Q: What does r²SCAN give for Sr₂CuIn₇ [P4̄m2]?
A: The unit cell volume is 271.4 Å³ and the number of formula units Z is 1.

Q: What does r²SCAN give for ScMgAl₂ [P4/mmm]?
A: The unit cell volume (Z = 1) is 74.44 Å³ and the volume per atom is 18.61 Å³.

Task: estimate the r²SCAN result for Na₂TlHgF₈ [P1̄].
Answer: unit cell volume 161.4 Å³ and number of formula units Z 1

Q: What does GGA-PBEsol give for PbBiAsO5 [P-1]?
A: The unit cell volume (16 atoms) is 255.2 Å³ and the volume per atom is 15.95 Å³.

Q: What does LDA give for CsCuCdSeS [C2/m]?
A: The unit cell volume is 525.4 Å³ and the number of formula units Z is 4.

Q: What does GGA-PBE give for PtSeTe [P3m1]?
A: The unit cell volume is 70.01 Å³, the number of atoms in the cell is 3 and the volume per atom is 23.34 Å³.

Q: What does HSE give for Cu₂ZnSiTe₃S [Pc]?
A: The unit cell volume is 393.4 Å³, the number of atoms in the cell is 16 and the volume per atom is 24.59 Å³.

Q: What does r²SCAN give for K₂Na₂HgAs₂ [R3̄m]?
A: The unit cell volume (hexagonal axes, 21 atoms) is 701.8 Å³.